1. CdKSb [P4/nmm], temperature: 600: PET-MAD, anharmonic (SCPH), on a structure that the potential relaxed and DFT didn't vibrational entropy at 600 K by SCPH in a learned potential 192.3 J/(mol K), temperature from which it is stable by SCPH in a learned potential 0.0 K, anharmonicity σ, without zero-point motion, at 600 K by SCPH in a learned potential 0.41
2. AgKTe [Pnma], temperature: 600: PET-OMAD, anharmonic (SCPH), on a structure that the potential relaxed and DFT didn't vibrational entropy at 600 K by SCPH in a learned potential 192.9 J/(mol K), temperature from which it is stable by SCPH in a learned potential 0.0 K